Simulation summary

PBE predicts that V6FeNi6 (R-3m) (remark: another spin order may be lower) has a net magnetic moment of 0.97 μB/formula unit.
PBE predicts that InTaF6 (P-31c, #163) has a net magnetic moment of 0.00 μB/formula unit.
r2SCAN predicts that CuVOF4 (P21/c) has a net magnetic moment of 0.00 μB/formula unit.
r2SCAN predicts that ScNiInAl4 (P4/mmm) has a net magnetic moment of 0.00 μB/formula unit.
r2SCAN+rVV10 gives cristobalite-type BAsO4 (I-4, #82) a net magnetic moment of 0.00 μB/formula unit.
PBEsol gives DyCuPb (F-43m, #216) (remark: another spin order may be lower) a net magnetic moment of 4.86 μB/formula unit.
r2SCAN gives KBa2Cd3Pb3 (P63/mcm, #193) a net magnetic moment of 0.00 μB/formula unit.
r2SCAN+rVV10 predicts that ScNbOSe2 (R-3m, #166) has a net magnetic moment of 0.00 μB/formula unit.
r2SCAN+rVV10 predicts that Tl4Y7UCl28 (P1, #1) (remark: the magnetic order is undecided) has a net magnetic moment of 3.00 μB/formula unit.
vdW-DF-cx gives Fe2Mn2Ni (I4mm, #107) (remark: not the ground state) a net magnetic moment of 7.65 μB/formula unit.